| Formula | Space group | Method | Result |
|---|---|---|---|
| Ba2Sb | #129 | r²SCAN | unit cell volume (6 atoms) 260.9 Å³ |
| Sb4S3Te3 | #8 | MACE-MPA-0+D3(BJ) (machine-learned potential) | cell volume 545.6 Å³; number of formula units Z 2 |
| Cd3Pd2Y12 | #139 | r²SCAN | unit cell volume (Z = 2) 963.2 Å³ |
| Sn2Ag3Ni6Pd | #164 | r²SCAN | cell volume 167.7 Å³; number of atoms in the cell 12 |